Simulation summary

ThCl₄(001) covered by NdZn(100)
functional: r²SCAN+rVV10
shortest distance across: 2.81 Å
interface dipole: -0.93 eV

CdTe(110) covered by LaSn₃(110)
functional: r²SCAN+rVV10
shortest distance across: 2.82 Å
interface dipole: -0.88 eV